Computed values

Ba4Li3AgSb4 in Imm2 was studied in GGA-PBEsol, where its volume of the conventional unit cell equals 732.8 Å³ and its number of formula units Z equals 2.
Pd2Ni2GeTi in P4mm was studied in BEEF-vdW, where its volume of the conventional unit cell equals 86.97 Å³ and its number of formula units Z equals 1.
Within r²SCAN, La3OsIn in Pm-3m is found to have a volume of the conventional unit cell (Z = 1) of 170.0 Å³.
niobium disulphide in P6_3/mmc was studied in GFN1-xTB (tight binding), where its volume of the conventional unit cell (Z = 2) equals 93.75 Å³.
Within r2SCAN+rVV10, LiVO3 in C2/c is found to have a volume of the conventional unit cell of 398.0 Å³, a number of formula units Z of 8 and a volume per atom of 9.950 Å³.
Within MACE-MPA-0 (machine-learned potential), Hg4SSe2Te in P3m1 is found to have a volume of the conventional unit cell of 504.6 Å³ and a number of atoms in the cell of 16.
Within GGA-PBE, La3Co4Pt2Ge6 in P4mm is found to have a volume of the conventional unit cell (30 atoms) of 542.7 Å³ and a volume per atom of 18.09 Å³.
cadmium sulphide in P6_3mc was studied in GGA-PBEsol, where its volume of the conventional unit cell (Z = 8) equals 393.8 Å³.
Sb3AsS4Br3Cl in P1 was studied in r²SCAN, where its volume of the conventional unit cell equals 342.6 Å³ and its number of formula units Z equals 1.
Within PET-MAD-S 1.6 (machine-learned potential), TlSe-type InTlTe2 in I4/mcm is found to have a volume of the conventional unit cell of 545.2 Å³ and a number of formula units Z of 4.
Nb2SeO6 in P2_1 was studied in r2SCAN+rVV10, where its volume of the conventional unit cell (Z = 2) equals 252.2 Å³.
TaNb3As2P2 in Cm was studied in GGA-PBEsol, where its volume of the conventional unit cell equals 260.9 Å³ and its number of formula units Z equals 2.